Ag5Ca2Zn12 [R-3m, #166] by r2SCAN meta-GGA -> E above hull 36 meV per atom, crystal binding energy relative to isolated atoms 2.07 eV per atom, Fermi-level density of states 0.31 per eV per atom, unrenormalized Sommerfeld coefficient γ_0 13.9 mJ/(mol K²), crystallographic density D_x 7.23 g/cm^3
ScCuIn2 [Cmcm] by r2SCAN meta-GGA -> E above hull 58 meV per atom, crystal binding energy relative to isolated atoms 3.51 eV per atom, Fermi-level density of states 0.44 per eV per atom, unrenormalized Sommerfeld coefficient γ_0 4.16 mJ/(mol K²), crystallographic density D_x 7.12 g/cm^3
BaPdPtSb2 [I4/mmm, #139] by r²SCAN+rVV10 -> E above hull 11 meV per atom, crystal binding energy relative to isolated atoms 4.56 eV per atom, Fermi-level density of states 0.36 per eV per atom, unrenormalized Sommerfeld coefficient γ_0 4.25 mJ/(mol K²), crystallographic density D_x 9.32 g/cm^3, heat of formation with spin-orbit effects included -0.868 eV per atom
Ba4Ga2Mg3 [C2/m, #12] by r2SCAN meta-GGA -> E above hull 69 meV per atom, crystal binding energy relative to isolated atoms 2.31 eV per atom, Fermi-level density of states 0.65 per eV per atom, unrenormalized Sommerfeld coefficient γ_0 13.86 mJ/(mol K²), crystallographic density D_x 3.86 g/cm^3
Pd7Sn [Fm-3m, #225] by r2SCAN meta-GGA -> E above hull 10 meV per atom, crystal binding energy relative to isolated atoms 4.26 eV per atom, Fermi-level density of states 1.02 per eV per atom, unrenormalized Sommerfeld coefficient γ_0 19.20 mJ/(mol K²), crystallographic density D_x 11.6 g/cm^3, heat of formation with spin-orbit effects included -0.261 eV per atom
NiPTi [Pnma, #62] by r2SCAN meta-GGA -> E above hull 0.0 meV per atom, crystal binding energy relative to isolated atoms 5.37 eV per atom, Fermi-level density of states 0.62 per eV per atom, unrenormalized Sommerfeld coefficient γ_0 4.41 mJ/(mol K²), crystallographic density D_x 6.19 g/cm^3
GaGeScY [Amm2, #38] by r2SCAN meta-GGA -> E above hull 53 meV per atom, crystal binding energy relative to isolated atoms 4.56 eV per atom, Fermi-level density of states 0.40 per eV per atom, unrenormalized Sommerfeld coefficient γ_0 3.76 mJ/(mol K²), crystallographic density D_x 5.36 g/cm^3
CrMo3Rh4 [I4/mmm, #139] by r2SCAN meta-GGA -> E above hull 52 meV per atom, crystal binding energy relative to isolated atoms 5.41 eV per atom, Fermi-level density of states 0.51 per eV per atom, unrenormalized Sommerfeld coefficient γ_0 9.68 mJ/(mol K²), crystallographic density D_x 11 g/cm^3
Cs4F12KPb3 [Im-3m, #229] by r2SCAN meta-GGA -> E above hull 36 meV per atom, crystal binding energy relative to isolated atoms 3.82 eV per atom, Fermi-level density of states 0.27 per eV per atom, unrenormalized Sommerfeld coefficient γ_0 12.8 mJ/(mol K²), crystallographic density D_x 5.38 g/cm^3, heat of formation with spin-orbit effects included -2.638 eV per atom
MgTi [P4/nmm, #129] by r2SCAN meta-GGA -> E above hull 28 meV per atom, crystal binding energy relative to isolated atoms 3.17 eV per atom, Fermi-level density of states 0.51 per eV per atom, unrenormalized Sommerfeld coefficient γ_0 2.38 mJ/(mol K²), crystallographic density D_x 3.08 g/cm^3
Pt9In2Sn [P4/mmm] by r2SCAN meta-GGA -> E above hull 2 meV per atom, crystal binding energy relative to isolated atoms 5.36 eV per atom, Fermi-level density of states 0.65 per eV per atom, unrenormalized Sommerfeld coefficient γ_0 18.2 mJ/(mol K²), crystallographic density D_x 17.97 g/cm^3, heat of formation with spin-orbit effects included -0.395 eV per atom
NbTa6W5 [Immm, #71] by r2SCAN meta-GGA -> E above hull 13 meV per atom, crystal binding energy relative to isolated atoms 7.91 eV per atom, Fermi-level density of states 0.85 per eV per atom, unrenormalized Sommerfeld coefficient γ_0 23.9 mJ/(mol K²), crystallographic density D_x 17.1 g/cm^3, heat of formation with spin-orbit effects included -0.074 eV per atom
AgCuIn [Pnma, #62] by r2SCAN meta-GGA -> E above hull 72 meV per atom, crystal binding energy relative to isolated atoms 3.03 eV per atom, Fermi-level density of states 0.22 per eV per atom, unrenormalized Sommerfeld coefficient γ_0 1.59 mJ/(mol K²), crystallographic density D_x 9.37 g/cm^3
CeMgRhRu [Pmmm, #47] by r2SCAN meta-GGA -> E above hull 35 meV per atom, crystal binding energy relative to isolated atoms 4.84 eV per atom, Fermi-level density of states 0.47 per eV per atom, unrenormalized Sommerfeld coefficient γ_0 4.44 mJ/(mol K²), crystallographic density D_x 8.80 g/cm^3
La3Pd2Sn7 [Cmmm, #65] by r2SCAN meta-GGA -> E above hull 10 meV per atom, crystal binding energy relative to isolated atoms 4.33 eV per atom, Fermi-level density of states 0.33 per eV per atom, unrenormalized Sommerfeld coefficient γ_0 9.5 mJ/(mol K²), crystallographic density D_x 7.74 g/cm^3, heat of formation with spin-orbit effects included -0.758 eV per atom
Pd5Pt5Ti2 [C2/m, #12] by r2SCAN meta-GGA -> E above hull 6 meV per atom, crystal binding energy relative to isolated atoms 5.46 eV per atom, Fermi-level density of states 0.73 per eV per atom, unrenormalized Sommerfeld coefficient γ_0 20.6 mJ/(mol K²), crystallographic density D_x 14.81 g/cm^3, heat of formation with spin-orbit effects included -0.589 eV per atom
Hf2Co5AlB2 [P4/mbm] by r2SCAN meta-GGA -> E above hull 0.0 meV per atom, crystal binding energy relative to isolated atoms 5.78 eV per atom, Fermi-level density of states 0.27 per eV per atom, unrenormalized Sommerfeld coefficient γ_0 6.4 mJ/(mol K²), crystallographic density D_x 10.3 g/cm^3, heat of formation with spin-orbit effects included -0.552 eV per atom
NiPdY6 [Pmc2_1, #26] by r2SCAN meta-GGA -> E above hull 0.0 meV per atom, crystal binding energy relative to isolated atoms 4.53 eV per atom, Fermi-level density of states 0.82 per eV per atom, unrenormalized Sommerfeld coefficient γ_0 15.52 mJ/(mol K²), crystallographic density D_x 5.28 g/cm^3
CHfSeTi [P6_3mc, #186] by r2SCAN meta-GGA -> E above hull 12 meV per atom, crystal binding energy relative to isolated atoms 6.55 eV per atom, Fermi-level density of states 0.24 per eV per atom, unrenormalized Sommerfeld coefficient γ_0 2.24 mJ/(mol K²), crystallographic density D_x 8.97 g/cm^3, heat of formation with spin-orbit effects included -1.250 eV per atom
AgAu2Mg8 [C2/m, #12] by r2SCAN meta-GGA -> E above hull 94 meV per atom, crystal binding energy relative to isolated atoms 2.39 eV per atom, Fermi-level density of states 0.32 per eV per atom, unrenormalized Sommerfeld coefficient γ_0 8.4 mJ/(mol K²), crystallographic density D_x 5.03 g/cm^3, heat of formation with spin-orbit effects included -0.279 eV per atom
HfRhSc2 [Cmcm, #63] by r2SCAN meta-GGA -> E above hull 73 meV per atom, crystal binding energy relative to isolated atoms 5.44 eV per atom, Fermi-level density of states 0.88 per eV per atom, unrenormalized Sommerfeld coefficient γ_0 8.32 mJ/(mol K²), crystallographic density D_x 7.42 g/cm^3, heat of formation with spin-orbit effects included -0.481 eV per atom
NiSc2Se [Cmcm, #63] by r2SCAN meta-GGA -> E above hull 40 meV per atom, crystal binding energy relative to isolated atoms 4.93 eV per atom, Fermi-level density of states 0.74 per eV per atom, unrenormalized Sommerfeld coefficient γ_0 7.00 mJ/(mol K²), crystallographic density D_x 5.09 g/cm^3
Ba6Br3P2Te [C2/m, #12] by r²SCAN+rVV10 -> E above hull 7 meV per atom, crystal binding energy relative to isolated atoms 4.19 eV per atom, Fermi-level density of states 0.26 per eV per atom, unrenormalized Sommerfeld coefficient γ_0 7.4 mJ/(mol K²), crystallographic density D_x 4.63 g/cm^3, heat of formation with spin-orbit effects included -1.907 eV per atom
Bi2Cu4S5 [R-3m, #166] by r2SCAN meta-GGA -> E above hull 118 meV per atom, crystal binding energy relative to isolated atoms 3.38 eV per atom, Fermi-level density of states 0.37 per eV per atom, unrenormalized Sommerfeld coefficient γ_0 9.7 mJ/(mol K²), crystallographic density D_x 6.53 g/cm^3, heat of formation with spin-orbit effects included -0.195 eV per atom
CuPtZn2 [Pmmn, #59] by r2SCAN meta-GGA -> E above hull 0.0 meV per atom, crystal binding energy relative to isolated atoms 3.53 eV per atom, Fermi-level density of states 0.31 per eV per atom, unrenormalized Sommerfeld coefficient γ_0 2.92 mJ/(mol K²), crystallographic density D_x 12.04 g/cm^3, heat of formation with spin-orbit effects included -0.380 eV per atom
Cu6MgSi2 [P4/mmm, #123] by r2SCAN meta-GGA -> E above hull 107 meV per atom, crystal binding energy relative to isolated atoms 3.85 eV per atom, Fermi-level density of states 0.29 per eV per atom, unrenormalized Sommerfeld coefficient γ_0 6.03 mJ/(mol K²), crystallographic density D_x 6.34 g/cm^3
Sr2ZnGe2Si [P63/mmc] by r2SCAN meta-GGA -> E above hull 21 meV per atom, crystal binding energy relative to isolated atoms 3.47 eV per atom, Fermi-level density of states 0.08 per eV per atom, unrenormalized Sommerfeld coefficient γ_0 1.14 mJ/(mol K²), crystallographic density D_x 4.68 g/cm^3
CaCoPt2Si2 [Cmmm] by r2SCAN meta-GGA -> E above hull 53 meV per atom, crystal binding energy relative to isolated atoms 5.41 eV per atom, Fermi-level density of states 0.35 per eV per atom, unrenormalized Sommerfeld coefficient γ_0 4.92 mJ/(mol K²), crystallographic density D_x 9.71 g/cm^3, heat of formation with spin-orbit effects included -0.813 eV per atom
In2Pd6Te [P-62m, #189] by r2SCAN meta-GGA -> E above hull 65 meV per atom, crystal binding energy relative to isolated atoms 3.96 eV per atom, Fermi-level density of states 0.22 per eV per atom, unrenormalized Sommerfeld coefficient γ_0 4.77 mJ/(mol K²), crystallographic density D_x 10.6 g/cm^3, heat of formation with spin-orbit effects included -0.434 eV per atom
Bi2MnO8Pt [Cmmm, #65] by r2SCAN meta-GGA -> E above hull 176 meV per atom, crystal binding energy relative to isolated atoms 4.11 eV per atom, Fermi-level density of states 0.22 per eV per atom, unrenormalized Sommerfeld coefficient γ_0 6.2 mJ/(mol K²), crystallographic density D_x 8.84 g/cm^3, heat of formation with spin-orbit effects included -1.016 eV per atom
As2BaCuTi [I-4m2, #119] by r2SCAN meta-GGA -> E above hull 0.0 meV per atom, crystal binding energy relative to isolated atoms 4.24 eV per atom, Fermi-level density of states 0.59 per eV per atom, unrenormalized Sommerfeld coefficient γ_0 7.00 mJ/(mol K²), crystallographic density D_x 5.86 g/cm^3
GeInPt2Sr [P2_1/m, #11] by r2SCAN meta-GGA -> E above hull 0.0 meV per atom, crystal binding energy relative to isolated atoms 4.75 eV per atom, Fermi-level density of states 0.47 per eV per atom, unrenormalized Sommerfeld coefficient γ_0 5.55 mJ/(mol K²), crystallographic density D_x 10.35 g/cm^3, heat of formation with spin-orbit effects included -0.834 eV per atom